Simulation summary

We ran r²SCAN on SrYGa3O7 (Cmm2, No. 35) and found that its electron density of states mass is 0.40 m_e, its effective density of conduction states at 300 K is 6.3e+18 per cm³, its distance to the next conduction band is 1.74 eV, its hole mass is 4.3 m_e, its hole density of states mass is 6.4 m_e and its effective density of valence states at 300 K is 4.1e+20 per cm³.
When PrBiCu2O2Se2 (P4mm, No. 99) is calculated with r²SCAN, the electron density of states mass is 0.24 m_e, the effective density of conduction states at 300 K is 3e+18 per cm³, the distance to the next conduction band is 1.78 eV, the hole mass is 1.5 m_e, the hole density of states mass is 4.8 m_e and the effective density of valence states at 300 K is 2.6e+20 per cm³.